hexagonal Zr₂AlN (zirconium aluminum nitride) [P6₃/mmc, #194] by DFT (r2SCAN) → lowest antisite pair formation energy 2.92 eV
cubic intermetallic Co₂HfAl [Fm3̄m, #225], elements: metals by DFT (r2SCAN) → lowest antisite pair formation energy 1.83 eV
Ag3SbSe2S2 [C2] by r²SCAN+rVV10 (remark: another defect is cheaper) → lowest antisite pair formation energy 2.18 eV
monoclinic Sc₆Te₂Se [C2/m, #12] by DFT (r2SCAN) → lowest antisite pair formation energy 2.33 eV
MnP-type FeAs [Pnma] by DFT (r2SCAN) → lowest antisite pair formation energy 5.02 eV
tetragonal intermetallic Fe₃Pt₄Cu [P4/mmm, #123] by DFT (r2SCAN) → lowest antisite pair formation energy -0.06 eV
orthorhombic intermetallic Sr₃Ir₂Sn₂ [Pbcm, #57] by DFT (r2SCAN) → lowest antisite pair formation energy 1.29 eV
ThPt2Si2 [P4/nmm] by DFT (r2SCAN) → lowest antisite pair formation energy 1.67 eV
tetragonal BaRu₂B₂ (barium ruthenium boride) [I4/mmm, #139] by DFT (r2SCAN) → lowest antisite pair formation energy 3.48 eV